Calculated properties

The (Ge_Y + N_O) complex in cubic Y2O3 (space group Ia-3) was studied in DFT (r2SCAN), where its lowest calculated energy vs. the NN pair (charge 0, separation 4.0 Å) equals 1.11 eV, its lowest calculated energy vs. the NN pair (charge 0, separation 4.22 Å) equals 1.03 eV, its lowest calculated energy vs. the NN pair (charge 0, separation 4.47 Å) equals 1.08 eV, its lowest calculated energy vs. the NN pair (charge 0, separation 4.49 Å) equals 1.08 eV, its lowest calculated energy vs. the NN pair (charge 0, separation 4.5 Å) equals 1.10 eV and its lowest calculated energy vs. the NN pair (charge 0, separation 4.51 Å) equals 1.06 eV.

The (Hf_Al + Hf_Al) complex in alpha-Al2O3 (space group R-3c) was studied in DFT (r2SCAN), where its lowest calculated energy vs. the NN pair (charge +2, separation 3.85 Å) equals 0.08 eV.